First-principles data

crystal & symmetry & method & formation enthalpy [eV per atom] \\
\hline
hexagonal CaCu2Al intermetallic & P6_3/mmc & DFT-r2SCAN & -0.3 \\